DFT results

When FeCu4S4 (I-42m, tetragonal) (under uniaxial strain of +3% in the [001] direction) is calculated with DFT (LDA), the net spin moment is 0.44 Bohr magnetons per atom.